Simulation summary

compound, space group, system, functional, remark, result
BiBa2SbO6, "R-3, #148", "Bi-site vacancy, optimal growth conditions for forming the defect", r²SCAN with HSE06 band edges, further charges may be stable, midgap formation energy -0.49 eV
MgNd5, "R32, #155", -, r2SCAN, -, ρ_ph(300 K) along the best-conducting direction (r2SCAN) 145.51 μΩ·cm
Fr3Ge2Cl7, "I4/mmm, #139", -, r2SCAN, -, r2SCAN E_g w/o SOC 1.44 eV
Fe2HfSb, Fm-3m, -, r2SCAN, -, unscreened free-carrier plasma energy ħω_p 3.43 eV; energy of the lowest-lying plasmon 19.44 eV; solar-weighted absorptance of an optically thick sample 51 %; daylight transmittance of a 10 nm film 29 %; average interband dielectric loss factor ε″ over the 800–2500 nm band 22
Hf6ZnIn, P4/mmm, -, r2SCAN, -, plasma frequency ω_p 3.34 eV; rms electron group velocity at E_F 3.32 ×10⁵ m/s; ρ_0λ product 16.1 ×10⁻¹⁶ Ω m²; lowest plasma frequency ω_p 3.33 eV; maximum plasma frequency 3.34 eV; ρλ product along the best axis 15.7 ×10⁻¹⁶ Ω m²
V2YGe2, "I4/mmm, #139", -, r2SCAN, -, bulk modulus B_0 103 GPa
AlGaSe2, Cm, -, LDA, -, directionally averaged hole effective mass (harmonic mean) 0.373 m₀
Y2O4, "C2/m, #12", "O-site N, Wyck. 4i, x/a = 0.41, y/b = 0, z/c = 0.56", HSE06, -, (0/+) defect level above the top of the valence band 2.13 eV; (0/+) defect level below the bottom of the conduction band 3.61 eV; (-/0) defect level above the top of the valence band 2.71 eV; (-/0) defect level below the bottom of the conduction band 3.03 eV
AgAu3La4, "Pm, #6", "La-site Ba (site 4 of 4), 1 out of 16", r²SCAN+SOC, -, "near-Fermi-level density of states (DOS, window half-width ≈ 0.4 eV) 0.815 states/eV per atom"
K(110)/Al-terminated V2AlC(0001), -, -, r²SCAN+rVV10, -, "ideal work of separation 0.85 J/m^2; effective work of adhesion min(W_sep, 2γ_metal) 0.26 J/m^2; contact angle 0 deg; interface distance d_int 3.15 Å"
ordered Mg0.25Cd0.5Zn0.25Se, "I-4, #82", Mg-site Ni, r²SCAN+rVV10 with HSE06 band edges, -, 300 K emission peak width (FWHM) for capture of a CBM electron by the +1 charge state 0.28 eV
Au5ZnP, "P4/mmm, #123", -, OFR2, -, enthalpy of formation 0.0 eV atom⁻¹
Bi2HfCa, "R-3m, #166", -, r²SCAN+rVV10, -, ε_1 at 633 nm 2.5; imaginary part of the dielectric constant at a wavelength of 633 nm 9.1
Li3P11, "Cm, #8", -, "diffusion Monte Carlo on cohesion (with LDA's fixed nodes, against r²SCAN+rVV10)", -, cohesive energy correction ΔE_coh from diffusion quantum Monte Carlo -0.15 eV atom⁻¹
BaZnO2(10-10)/YOF(0001) interface, -, -, r²SCAN+rVV10 with HSE06 band edges, -, band offset VBM(film) − VBM(substrate) 0.70 eV; band offset CBM(film) − CBM(substrate) -1.98 eV
CuMnInSe3, Cm, -, r²SCAN+rVV10, -, G-modulus 19.0 GPa; Young's modulus of elasticity 51.7 GPa; Poisson coefficient 0.36; mass per unit volume 5.35 g/cc; bulk modulus 60.5 GPa; A^U 1.0